According to r2SCAN with HSE06 band edges, a vacant Ba site in Sc2Pr2BaO7 (P42/mnm, No. 136) (growth conditions most conducive to defect formation) (remark: further charges may be stable) has a defect formation enthalpy with the Fermi energy at midgap of 0.60 eV.
At the PET-OMat-S (machine-learned potential) level, CuZn3O (Pm-3m, No. 221) (keeping the Ni3CuO lattice) shows a compression modulus of 218 GPa.
At the r2SCAN level, TiSiSb (P4/nmm, No. 129) (remark: metallic, and in good metals electrons carry most of the heat) shows a carrier thermal conductivity at 300 K according to the Wiedemann–Franz law of 30 W/m-K, a bulk/shear modulus ratio of 1.20, a longitudinal sound velocity of 6.36 km s⁻¹, a S-wave velocity VS of 4.00 km s⁻¹, a Debye velocity of 4.40 km s⁻¹, a TD of 501 K and a κph,min of 1.2 W/m-K.
At the r2SCAN with HSE06 band edges level, crystalline HfMoC2 on a ZrO2 substrate, with 7 O/nm² at the interface (remark: a learned potential made the glass; doubtful) shows a hole injection barrier of 3.889 eV.
According to r2SCAN, Ti6CuN4 (Cmcm, No. 63) has an abs. cross section per particle volume (small sphere in water, 400–700 nm) of 18 μm²/μm³ and an abs. cross section per particle volume (small sphere in water, 700–1350 nm) of 5.3 μm²/μm³.
At the r2SCAN level, GaBP2 (R3m, No. 160) shows a hole effective mass mh* harmonically averaged over directions of 0.273 mₑ, a G_Hill of 84.34 GPa, a Hill Young's modulus EH of 202.8 GPa, a C11 of 220.8 GPa and a C12 of 51.52 GPa.
According to r2SCAN+rVV10, GeTeSe (P21/m, No. 11) (at a temperature of 300 K) has a median speed of heat-carrying phonons along the highest-κ direction of 1.4 km s⁻¹ and a median τ of heat-carrying phonons along the κ_max direction of 6.7 ps.
At the r2SCAN level, PtNi2 (C2/m, No. 12) shows a mean Bader atomic volume of nickel of 10.2 Å^3 and a mean Bader atomic volume of platinum of 16.5 Å^3.